Calculated properties

| crystal | space group | system | functional | hole deformation potential [eV] |
|---|---|---|---|---|
| Zn4Se3S | P-43m | temperature: 600, bands: hse06, carriers: holes, doping: 19 | strained cells' levels (r2SCAN, without spin-orbit coupling) | 2.2 |